Computed values

GeSi3 in No. 42 (+2% axial strain in the [100] direction) was studied in PBEsol, where its shear modulus (VRH average) equals 39.86 GPa, its Young's modulus (Voigt–Reuss–Hill average) equals 101.6 GPa, its E_strained − E_unstrained equals 4.029 meV atom⁻¹, its applied uniaxial stress (σ > 0 for tension) equals 2.862 GPa, its ν_VRH equals 0.274 and its polycrystalline longitudinal sound velocity equals 6.580 km/s.